Simulation summary

## Hf3V2In in Cmmm
PBEsol results
remark: another spin order may be lower
total spin moment: 2.99 μB/formula unit